{"formula": "Y₄Ru₃Pt", "sg": "P4/mmm, tetragonal", "xc": "r2SCAN", "resistivity times mean free path along worst axis [×10⁻¹⁶ Ω m²]": 13.3}
{"formula": "NdMn₁₂", "sg": "I4̄m2, tetragonal", "xc": "r2SCAN", "resistivity times mean free path along worst axis [×10⁻¹⁶ Ω m²]": 111}
{"formula": "Sr2Pd3InSb4", "sg": "P-4m2", "xc": "r2SCAN+rVV10", "resistivity times mean free path along worst axis [×10⁻¹⁶ Ω m²]": 52.6}
{"formula": "Sr₃ThTe₇", "sg": "Imm2, orthorhombic", "xc": "r2SCAN+rVV10", "resistivity times mean free path along worst axis [×10⁻¹⁶ Ω m²]": 730}
{"formula": "Sc₆Mn₂Sb", "sg": "Immm, orthorhombic", "xc": "r2SCAN", "resistivity times mean free path along worst axis [×10⁻¹⁶ Ω m²]": 95.9}
{"formula": "Y6CuSb2", "sg": "P-62m", "xc": "r2SCAN+rVV10", "resistivity times mean free path along worst axis [×10⁻¹⁶ Ω m²]": 63.7, "spin polarisation of current [%]": 68}
{"formula": "BaLaAg₂", "sg": "Pmn2₁, orthorhombic", "xc": "r2SCAN", "resistivity times mean free path along worst axis [×10⁻¹⁶ Ω m²]": 29.6}
{"formula": "Rh₂MoIn", "sg": "P4/mmm, tetragonal", "xc": "r2SCAN", "resistivity times mean free path along worst axis [×10⁻¹⁶ Ω m²]": 11.2}
{"formula": "Cu₃Zn₄Ga", "sg": "Pmma, orthorhombic", "xc": "r2SCAN", "resistivity times mean free path along worst axis [×10⁻¹⁶ Ω m²]": 12.0}
{"formula": "CaY₄Se₅", "sg": "R3̄m, rhombohedral", "xc": "r2SCAN", "resistivity times mean free path along worst axis [×10⁻¹⁶ Ω m²]": 78.0}
{"formula": "NiRuZnGe", "sg": "Pmmm", "xc": "r2SCAN", "resistivity times mean free path along worst axis [×10⁻¹⁶ Ω m²]": 18.0}
{"formula": "HfZn₂Ga₅", "sg": "C2/m, monoclinic", "xc": "r2SCAN", "resistivity times mean free path along worst axis [×10⁻¹⁶ Ω m²]": 21.0}